Calculated properties

Task: estimate the r2SCAN + SOC result for C14H32Br6P2Se in P-1.
Answer: spin splitting ΔE_VB 0.00 meV, spin-splitting coefficient α_VB 0.00 eV Å, conduction-band spin splitting 0.00 meV and conduction-band spin-splitting coefficient α 0.00 eV Å

Task: estimate the r2SCAN+U result for monoclinic K2Tl3PuO6 in C2/m, monoclinic.
Answer: Pu-projected spin moment magnitude from a calculation with spin-orbit coupling 1.10 μB